1. FrEuCl3 (space group P4/mbm), 151Eu Mössbauer spectrum: r²SCAN+rVV10 Eu isomer shift relative to EuF3 -13.4 mm/s, electric quadrupole interaction parameter eQV_zz for europium 1.70 mm/s, principal EFG component Vzz at the Eu site 1.35 ×10²¹ V/m², asymmetry parameter of the electric field gradient at Eu 0.00
2. Rb2EuCl4 (space group I4/mmm), europium-151 Mössbauer spectra: r²SCAN+rVV10 Eu isomer shift relative to EuF3 -12.8 mm/s, electric quadrupole interaction parameter eQV_zz for europium -3.37 mm/s, principal EFG component Vzz at the Eu site -2.68 ×10²¹ V/m², asymmetry parameter of the electric field gradient at Eu 0.00